r2SCAN run on CuPd2Sc4Zn [R-3m] finished: Sc 3d PDOS per atom integrated over occupied states = 1.9, centroid of the occupied Sc 3d PDOS (E_F = 0) = -2.01 eV, Pd 4d PDOS per atom integrated over occupied states = 9.3, centroid of the occupied Pd 4d PDOS (E_F = 0) = -3.66 eV, Cu 3d PDOS per atom integrated over occupied states = 9.7, centroid of the occupied Cu 3d PDOS (E_F = 0) = -3.29 eV
r2SCAN run on Ir5NpP2 [Immm] finished: absolute value of the spin moment μ_S at the Np site (SOC included) = 2.94 μ_B